DFT results

Formula, Space group, Method, Remark, Result
Nd2RhSi3, No. 191, r2SCAN meta-GGA, "metallic, and in good metals electrons carry most of the heat", κel at 300 K from the Wiedemann–Franz relation 16 W m⁻¹ K⁻¹; K/μ 1.60; longitudinal sound velocity 5.50 km/s; transverse elastic wave velocity vt 3.21 km/s; mean sound velocity vm 3.56 km/s; Debye temperature 386 K; lower limit of lattice thermal conductivity 0.88 W m⁻¹ K⁻¹
MgAg2In2, No. 59, r2SCAN meta-GGA, -, reflectance at 450 nm 73 %; reflectance at 550 nm 67 %; reflectance at 633 nm 65 %; reflectance at 650 nm 65 %